crystal & symmetry & functional & result \\
\hline
RhAgSe$_{2}$ & R$\bar{3}$m & PET-OMAD-S (machine-learned potential) & conventional cell volume (hexagonal axes) 223.8 Å³; number of formula units Z 3 \\
GaInAsSb & P3m1 & PET-OMAD-S (machine-learned potential) & conventional cell volume 114.1 Å³; number of formula units Z 1 \\
BiInSr & P6$_{3}$/mmc & DFT (PBE) & conventional cell volume (Z = 2) 204.6 Å³ \\
Mn$_{2}$Li$_{3}$GeP & P4mm & DFT (PBE) & conventional cell volume (7 atoms) 103.3 Å³ \\
FeCr$_{3}$YC & P6/mmm & DFT (PBE) & conventional cell volume (12 atoms) 155.8 Å³; volume per atom 12.98 Å³ \\
CuCs$_{3}$O$_{3}$ & R3 & DFT (PBE) & conventional cell volume (hexagonal axes, 21 atoms) 611.3 Å³ \\
PdMgTb & P$\bar{6}$2m & DFT (r2SCAN) & conventional cell volume 194.4 Å³; number of atoms in the cell 9; volume per atom 21.60 Å³ \\
TiGe & F$\bar{4}$3m & DFT (PBE) & conventional cell volume 199.7 Å³; number of formula units Z 4 \\